- KAgZrF<sub>6</sub> (space group P312), neutral interstitial H atom, supercell of 27 atoms: r2SCAN+rVV10 total spin magnetic moment of the cell 1 μB, maximum site-projected spin moment 0.263 μB
- CaMnF<sub>6</sub> (space group Fm-3m), Sb replacing Ca, substitution level 1/4: LDA total spin magnetic moment of the cell 15 μB, maximum site-projected spin moment 3.054 μB
- CsAgBr<sub>2</sub>Cl (space group I4/mmm), neutral Br antisite on the Ag site (4-fold site), supercell of 30 atoms: LDA (remark: doubtful) total spin magnetic moment of the cell 0.018 μB
- Ba<sub>2</sub>CuWO<sub>6</sub> (space group I4/mmm), neutral interstitial F atom, supercell of 30 atoms: r2SCAN+D3(BJ)-ATM total spin magnetic moment of the cell 2 μB, maximum site-projected spin moment 0.558 μB
- Rb<sub>2</sub>AgCoCl<sub>6</sub> (space group Fm-3m), Au replacing Co, substitution level 1/4: r2SCAN+rVV10 (remark: doubtful: the moment doesn't fit the electron count, so bands are partly filled on this k-mesh) total spin magnetic moment of the cell 6.75 μB, maximum site-projected spin moment 2.277 μB
- Cr<sub>9</sub>Li<sub>2</sub>Si<sub>16</sub> (space group P1), closely spaced dopants: r²SCAN total spin magnetic moment of the cell 6 μB, maximum site-projected spin moment 1.353 μB, E<sub>int</sub> of the pair (< 0 for attraction) 0.027 eV
- monoclinic lanthanum orthotantalate (space group P2<sub>1</sub>/c), Cd replacing Ta, substitution level 1/4: LDA total spin magnetic moment of the cell 1 μB, maximum site-projected spin moment 0.428 μB
- Yb2MnSe4 (space group I41/amd), Cr substituting for Mn, 1 in 4: HSE (remark: 4f moments left out) total spin magnetic moment of the cell 19 μB, maximum site-projected spin moment 4.443 μB